Simulation summary

compound & space group & case & method & result \\
\hline
Sc2HfCu & - & slab model of the (110) surface, thickness ≈ 9 Å, indices referred to the ordered cell & HISS & work function 3.14 eV \\
tetragonal NbRuAl2 & P4/mmm, No. 123 & - & rev-vdW-DF2 & density of states within about 0.2 eV of the Fermi level 0.601 states/eV per atom; mean Fermi velocity 4.005 10⁵ m/s \\
monoclinic Al2CrO5 & C2/c, No. 15 & at T = 600 K & r2SCAN+U & cubic forces at classical thermal displacements percent of harmonic 17; four phonon percent of heat carrying phonons scattering 8; tunnelling percent of conductivity 15 \\
triclinic C34H26Co2N8O10 & P-1, No. 2 & - & r2SCAN+rVV10 & elastic constant (C44) 14.9 GPa; elastic constant (C55) 12.1 GPa; elastic constant (C66) 12.4 GPa; elastic constant (C14) 8.5 GPa; elastic constant (C15) -11.2 GPa; elastic constant (C16) -16.1 GPa \\